Simulation summary

According to r2SCAN+U, silver nickel rhodium fluoride (Ag2NiRhF8) (P2/m, No. 10) (300 K) has a cubic anharmonic force as a percentage of the harmonic force at classical thermal displacements of 21, a percent of heat-carrying phonon scattering due to four-phonon processes of 22 and a percentage of κ_lat carried by phonon coherences of 26.
At the r2SCAN level, atacamite copper oxychloride (300 K) shows a cubic anharmonic force as a percentage of the harmonic force at classical thermal displacements of 20 and a percent of heat-carrying phonon scattering due to four-phonon processes of 13.
At the r2SCAN level, magnesium scandium selenide spinel (600 K) shows a cubic anharmonic force as a percentage of the harmonic force at classical thermal displacements of 27, a percent of heat-carrying phonon scattering due to four-phonon processes of 16 and a percentage of κ_lat carried by phonon coherences of 9.
According to r2SCAN+U, iron dititanate (FeTi2O5) (C2/c, No. 15) (300 K) has a cubic anharmonic force as a percentage of the harmonic force at classical thermal displacements of 15, a percent of heat-carrying phonon scattering due to four-phonon processes of 6 and a percentage of κ_lat carried by phonon coherences of 13.
At the r2SCAN+rVV10 level, BaSeS2 (P-421m) (at 600 K) shows a cubic anharmonic force as a percentage of the harmonic force at classical thermal displacements of 29, a percent of heat-carrying phonon scattering due to four-phonon processes of 12 and a percentage of κ_lat carried by phonon coherences of 10.
At the r2SCAN level, skutterudite cobalt triarsenide (Im-3, No. 204) (300 K) shows a cubic anharmonic force as a percentage of the harmonic force at classical thermal displacements of 12, a percent of heat-carrying phonon scattering due to four-phonon processes of 4 and a percentage of κ_lat carried by phonon coherences of 1.
At the r2SCAN level, Ba3Pt2ZrO9 (P63/mmc) (at 300 K) shows a cubic anharmonic force as a percentage of the harmonic force at classical thermal displacements of 14, a percent of heat-carrying phonon scattering due to four-phonon processes of 12 and a percentage of κ_lat carried by phonon coherences of 13.
At the r2SCAN+rVV10 level, Sr3P2 (Ia-3) (at 600 K) shows a cubic anharmonic force as a percentage of the harmonic force at classical thermal displacements of 27, a percent of heat-carrying phonon scattering due to four-phonon processes of 6 and a percentage of κ_lat carried by phonon coherences of 19.
At the r2SCAN level, aluminum arsenate (AlAsO4) (P3121, No. 152) (300 K) shows a cubic anharmonic force as a percentage of the harmonic force at classical thermal displacements of 15, a percent of heat-carrying phonon scattering due to four-phonon processes of 29 and a percentage of κ_lat carried by phonon coherences of 10.
According to r2SCAN, strontium metatantalate (SrTa2O6) (P4/mmm, No. 123) (300 K) has a cubic anharmonic force as a percentage of the harmonic force at classical thermal displacements of 13, a percent of heat-carrying phonon scattering due to four-phonon processes of 13 and a percentage of κ_lat carried by phonon coherences of 8.
According to r2SCAN, Nd2SiO4Se (Pbcm) (at 300 K) has a cubic anharmonic force as a percentage of the harmonic force at classical thermal displacements of 14, a percent of heat-carrying phonon scattering due to four-phonon processes of 6 and a percentage of κ_lat carried by phonon coherences of 10.
According to r2SCAN+rVV10, lanthanum yttrium indium telluride (LaY2In3Te6) (C2/m, No. 12) (300 K) has a cubic anharmonic force as a percentage of the harmonic force at classical thermal displacements of 23, a percent of heat-carrying phonon scattering due to four-phonon processes of 15 and a percentage of κ_lat carried by phonon coherences of 15.
According to r2SCAN, γ′-tetracobalt nitride (300 K) has a cubic anharmonic force as a percentage of the harmonic force at classical thermal displacements of 19, a percent of heat-carrying phonon scattering due to four-phonon processes of 17 and a percentage of κ_lat carried by phonon coherences of 2.
At the r2SCAN level, GaGeO3 (P-31m) (at 300 K) shows a cubic anharmonic force as a percentage of the harmonic force at classical thermal displacements of 14, a percent of heat-carrying phonon scattering due to four-phonon processes of 3 and a percentage of κ_lat carried by phonon coherences of 2.
According to r2SCAN, barium bismuth oxide (BaBi2O6) (P-31m, No. 162) (300 K) has a cubic anharmonic force as a percentage of the harmonic force at classical thermal displacements of 15, a percent of heat-carrying phonon scattering due to four-phonon processes of 7 and a percentage of κ_lat carried by phonon coherences of 3.
At the r2SCAN level, CaCuN (P42/mmc) (at 300 K) shows a cubic anharmonic force as a percentage of the harmonic force at classical thermal displacements of 18, a percent of heat-carrying phonon scattering due to four-phonon processes of 19 and a percentage of κ_lat carried by phonon coherences of 3.
At the r2SCAN level, SrPb2O2Se (P21/m) (at 300 K) shows a cubic anharmonic force as a percentage of the harmonic force at classical thermal displacements of 20, a percent of heat-carrying phonon scattering due to four-phonon processes of 13 and a percentage of κ_lat carried by phonon coherences of 11.
According to r2SCAN+U, calcium tantalum molybdenum oxide (Ca2TaMoO6) (P21/c, No. 14) (300 K) has a cubic anharmonic force as a percentage of the harmonic force at classical thermal displacements of 15, a percent of heat-carrying phonon scattering due to four-phonon processes of 8 and a percentage of κ_lat carried by phonon coherences of 8.
At the r2SCAN+U level, double perovskite Y2NiRuO6 (600 K) shows a cubic anharmonic force as a percentage of the harmonic force at classical thermal displacements of 22, a percent of heat-carrying phonon scattering due to four-phonon processes of 10 and a percentage of κ_lat carried by phonon coherences of 20.
At the r2SCAN+rVV10 level, NiP2S6 (C2) (at 600 K) shows a cubic anharmonic force as a percentage of the harmonic force at classical thermal displacements of 23, a percent of heat-carrying phonon scattering due to four-phonon processes of 10 and a percentage of κ_lat carried by phonon coherences of 4.
At the r2SCAN+rVV10 level, silver indium sulfide (AgIn5S8) (P-42m, No. 111) (600 K) shows a cubic anharmonic force as a percentage of the harmonic force at classical thermal displacements of 28, a percent of heat-carrying phonon scattering due to four-phonon processes of 33 and a percentage of κ_lat carried by phonon coherences of 18.
According to r2SCAN, monoclinic barium disilicate (300 K) has a cubic anharmonic force as a percentage of the harmonic force at classical thermal displacements of 14.
According to r2SCAN+rVV10, cesium hexachlorogermanate (Cs2GeCl6) (Fm-3m, No. 225) (300 K) has a cubic anharmonic force as a percentage of the harmonic force at classical thermal displacements of 21, a percent of heat-carrying phonon scattering due to four-phonon processes of 15 and a percentage of κ_lat carried by phonon coherences of 10.
According to r2SCAN+rVV10, Nb2NiSe2S4 (C2/m, No. 12) (300 K) has a cubic anharmonic force as a percentage of the harmonic force at classical thermal displacements of 15, a percent of heat-carrying phonon scattering due to four-phonon processes of 5 and a percentage of κ_lat carried by phonon coherences of 1.